According to r2SCAN with HSE06 band edges, gallium at the germanium position (GaGe) in Al₂GeN₄Zn [I4̄2m, tetragonal] (remark: further charges may be stable) has a unpaired electrons (charge 0) of 1 and a unpaired electrons (charge -1) of 0.00.

According to r2SCAN+rVV10, TlPb2NpBr8 [P2/m] has an energy above hull of 83 meV/atom, a cohesive energy of 3.38 eV/atom, a density of 5.61 g/cm³ and a formation energy with spin-orbit coupling of -1.187 eV/atom.